Q: What does r²SCAN+rVV10 give for MgIr3B4 (P63/m)?
A: The magnetic moment is 0.00 μB/atom.

Q: What does DFT (LDA) give for Fe substituting for Ni (site 2 of 2) in CoNi3Si8 (P4/mmm) (1 in 12)?
A: The substitution energy is -0.85 eV.

Task: estimate the DFT (r2SCAN) result for tetragonal Cu2ZnBr4 (P-42m, No. 111).
Answer: magnetic moment 0.00 μB/atom

Experiment gives AuCd (phase not stated) a formation enthalpy of -9.28 kcal/mol (298.15 K).
Q: What does DFT (r2SCAN) give for γ2′-AuCd?
A: The formation energy is -0.21 eV/atom.